r²SCAN predicts that orthorhombic Hf-Nb compound HfNb5 in #65 has a colour CIELAB (L*) of 77, a colour CIELAB (a*) of 4, a colour CIELAB (b*) of 0.00 and a colour CIELAB (C*) of 4.
r²SCAN gives orthorhombic La-Cu-Ga compound La2Cu3Ga5 in #72 a colour CIELAB (L*) of 77, a colour CIELAB (a*) of 0.00, a colour CIELAB (b*) of 2 and a colour CIELAB (C*) of 2.
r²SCAN predicts that tetragonal Co-Hf-In compound Co2HfIn in #123 has a colour CIELAB (L*) of 76, a colour CIELAB (a*) of 0.00, a colour CIELAB (b*) of -1 and a colour CIELAB (C*) of 1.
r2SCAN+U predicts that rhombohedral BaMo2(PO4)3 in #167 has a colour CIELAB (L*) of 34, a colour CIELAB (a*) of -6, a colour CIELAB (b*) of 2 and a colour CIELAB (C*) of 6.
r²SCAN predicts that cubic lanthanum europium cobalt hydride (LaEuCoH6) in #216 has a colour CIELAB (L*) of 58, a colour CIELAB (a*) of -4, a colour CIELAB (b*) of 11 and a colour CIELAB (C*) of 12.
r2SCAN+rVV10 predicts that Hg2TeSe in P-4m2 has a colour CIELAB (L*) of 65, a colour CIELAB (a*) of 1, a colour CIELAB (b*) of 3 and a colour CIELAB (C*) of 3.
r²SCAN gives MgHfPdAg in F-43m a colour CIELAB (L*) of 71, a colour CIELAB (a*) of 1, a colour CIELAB (b*) of 3 and a colour CIELAB (C*) of 3.
r²SCAN predicts that cubic Nb-Co-Rh-Zn compound NbCoRhZn in #216 has a colour CIELAB (L*) of 79, a colour CIELAB (a*) of -1, a colour CIELAB (b*) of -3 and a colour CIELAB (C*) of 3.
r²SCAN gives orthorhombic Y-Au-Zn compound Y2Au3Zn in #69 a colour CIELAB (L*) of 84, a colour CIELAB (a*) of -6, a colour CIELAB (b*) of 18 and a colour CIELAB (C*) of 19.
r²SCAN predicts that hexagonal Th-Ir-Al compound ThIrAl in #189 has a colour CIELAB (L*) of 76, a colour CIELAB (a*) of 2, a colour CIELAB (b*) of 2 and a colour CIELAB (C*) of 3.
r²SCAN predicts that orthorhombic Cr-Co-Ir compound CrCoIr2 in #63 has a colour CIELAB (L*) of 85, a colour CIELAB (a*) of 0.00, a colour CIELAB (b*) of 1 and a colour CIELAB (C*) of 1.
r²SCAN predicts that orthorhombic Lu-Os-Al compound LuOs2Al10 in #63 has a colour CIELAB (L*) of 80, a colour CIELAB (a*) of -1, a colour CIELAB (b*) of 0.00 and a colour CIELAB (C*) of 1.